{"compound": "Sc2InYN4", "space_group": "R3m", "method": "mTASK", "electron effective mass m* [m₀]": 0.45}
{"compound": "K3Y(BO3)2", "space_group": "Pnnm", "method": "r²SCAN", "electron effective mass m* [m₀]": 0.57}